Within r2SCAN, rhombohedral La3Ag2Zn7 [R-3m] is found to have an unscreened Drude plasma energy of 3.61 eV, a minimum unscreened plasma energy over polarizations of 3.47 eV, a lowest plasmon energy of 11.48 eV, a −ε1/ε2 at 633 nm of 0.38, a solar-weighted absorptance of an optically thick sample of 32 % and a visible light transmission (VLT) through a 10 nm film of 23 %.
Within r2SCAN, monoclinic Ca3Cu4Ga2 [C2/m] is found to have an unscreened Drude plasma energy of 3.87 eV, a minimum unscreened plasma energy over polarizations of 3.08 eV, a lowest plasmon energy of 11.81 eV, a −ε1/ε2 at 633 nm of 0.52, a solar-weighted absorptance of an optically thick sample of 32 % and a visible light transmission (VLT) through a 10 nm film of 30 %.